First-principles data

* (010) Mg2PdO4 surface (#65), terminated by half a plane of PdO2 over O, from the bulk band edges: r2SCAN surface ionization potential 6.66 eV
* (001) Ca2ScAlO5 surface (#62): r2SCAN surface ionization potential 6.13 eV
* (110) Mg2GaVN4 surface (#31), terminated by Ga over N, from the bulk band edges: r2SCAN surface ionization potential 5.08 eV
* (001) ZrGeTe3 surface (#62): r2SCAN surface ionization potential 4.73 eV
* nickel dioxide (NiO2) (#186), two-dimensional crystal, 4-layer stack: r²SCAN+rVV10 surface ionization potential 8.49 eV
* (10-11) skutterudite Co2Ge3S3 surface, terminated by Ge2S2 over GeS2, from the bulk band edges: r2SCAN surface ionization potential 4.96 eV
* niobium oxide dibromide (NbOBr2), vanadium incorporated on the Nb sublattice in a sheet, substituted fraction x = 1/8: HSE06 ionization potential 6.37 eV
* (100) NaAgF4 surface (#140), terminated by 2 F over NaAg, from the bulk band edges: HSE06 surface ionization potential 10.28 eV